First-principles data

When monoclinic C14H19BO4 [P2_1] is calculated with r2SCAN+rVV10, the V_zz(B) is 2.94 ×10²¹ V/m², the quadrupole asymmetry parameter for boron is 0.49, the B NQCC (absolute value) is 2.89 MHz and the highest nuclear quadrupole resonance frequency of boron is 1.50 MHz.
When cubic Sc6Ga2O [Fm-3m] is calculated with PET-OMAD-S (machine-learned potential), the aggregate compressional wave velocity V_P is 5.801 km/s, the polycrystalline shear wave velocity is 3.344 km/s and the θ_D^el is 421.5 K.
We ran DFT-r2SCAN on monoclinic Y6P3TeS2 [C2/m] and found that its N(E_F) is 0.33 per eV per atom.
We ran DFT-PBEsol on triclinic NaCuHgGeSSe3 [P1] and found that its frequency of the lowest Γ-point optical mode (negative values denote imaginary frequencies) is 30.37 1/cm.